Computed values

With r²SCAN, we obtain for La2Ru [Pnma] an energy to give off solid La of 0.47 eV per La atom.